Calculated properties

* Au2RuO5 [Pbam]: r2SCAN conventional cell volume 441.3 Å³, number of atoms in the cell 32
* MgCdTe2 [R3m]: r2SCAN conventional cell volume (hexagonal axes) 414.1 Å³, number of formula units Z 3
* Li₂AuP [P6₃/mmc]: r²SCAN+SOC conventional cell volume 121.5 Å³, number of formula units Z 2, volume per atom 15.19 Å³
* KMo3Se3 [P63/m]: HSE06 conventional cell volume 332.1 Å³, number of formula units Z 2